Simulation summary

crystal	space group	theory	remark	highest optical phonon frequency at Γ [1/cm]
Pd2Cd5Ag	Cmmm	DFT (LDA)	without LO-TO splitting	195